DFT results

compound  space group  case  theory  result
tetragonal TaNbFe  I4mm  -  DFT-r2SCAN  absorption of a small sphere in water (400 to 700 nm) 10 μm²/μm³; absorption of a small sphere in water (700 to 1350 nm) 3.4 μm²/μm³
AcAlIO6  P312  -  DFT-r2SCAN  nearest neighbours (Al–O) 1.92 Å; nearest neighbours (I–O) 2.00 Å; nearest neighbours (Ac–O) 2.55 Å
monoclinic MoTlOCl4  C2  +3% [001] uniaxial strain, lateral dimensions fixed  rev-vdW-DF2  magnetic moment 0.14 μB per atom
TlAgTcBr6  P312  -  r²SCAN + SOC  magnetic anisotropy energy 0.13 meV per magnetic atom